Computed values

[PET-OMat-S+D3(BJ) (machine-learned potential)] orthorhombic AlB7N8 (Cmm2): unit cell volume (32 atoms) = 296.5 Å³
[PBEsol] tetragonal Al3CuP2S2 (P-4m2): unit cell volume (8 atoms) = 154.0 Å³, volume per atom = 19.25 Å³
[SevenNet-0 (machine-learned potential)] orthorhombic tridymite (O2Si) (C2221): unit cell volume (24 atoms) = 378.7 Å³, volume per atom = 15.78 Å³
[WC] L21 Cu2InLa: unit cell volume = 308.6 Å³, number of atoms in the cell = 16, volume per atom = 19.29 Å³
[Stillinger-Weber (force field)] tetragonal Cd3STe2 (I-4m2): unit-cell volume (Z = 2) = 368.7 Å³
[r2SCAN] orthorhombic CNNb2Ru2 (Imm2): unit cell volume (Z = 2) = 149.7 Å³
[WC] tetragonal Fe2GeMn (P4/mmm): unit cell volume (4 atoms) = 46.87 Å³
[r2SCAN] tetragonal LaOSi (P4/nmm): unit-cell volume (6 atoms) = 124.3 Å³, volume per atom = 20.72 Å³
[PBEsol] rhombohedral AlF6Ni (R-3) (remark: doubtful: two programs disagree under PBEsol): cell volume V (hexagonal axes, 24 atoms) = 267.5 Å³
[r2SCAN] Tc7Fe3 (P21): unit-cell volume (20 atoms) = 270.4 Å³
[PET-MAD-S 1.6 (machine-learned potential)] tetragonal Al4InIr5 (P4/mmm): cell volume V = 141.6 Å³, number of formula units Z = 1
[PBE+D3(BJ)] trigonal ordered ZrS0.5Se1.5 (P-3m1) (remark: doubtful): unit-cell volume (12 atoms) = 284.6 Å³
[r2SCAN+rVV10] Rb6HBr3F2 (C2/m): unit cell volume (24 atoms) = 734.9 Å³
[r2SCAN+rVV10] triclinic Cu2MoTe5 (P-1): conventional cell volume = 825.3 Å³, number of formula units Z = 4
[PBE+U] tetragonal Cu3F12Rb4V (I4/mmm): unit cell volume = 613.2 Å³, number of atoms in the cell = 40, volume per atom = 15.33 Å³
[PBE] monoclinic AsIn3PSb (Cm): unit-cell volume = 372.7 Å³, number of formula units Z = 2, volume per atom = 31.06 Å³